Computed values

We ran HISS on inverse Heusler Mn₂RuSn and found that its volume of the conventional unit cell (16 atoms) is 256.9 Å³.